Computed values

Task: estimate the HSE06 result for In₃SbS₆(101) (P2₁/m) (top layer half a plane of Sb, then 3 S, from the bulk band edges).
Answer: conduction band minimum below the vacuum level 3.79 eV

Task: estimate the r²SCAN with hybrid band edges result for the a-Si₀.₇Mg₀.₃O₁.₇/GaN interface (remark: a learned potential made the glass).
Answer: valence-edge offset (hole barrier) 1.561 eV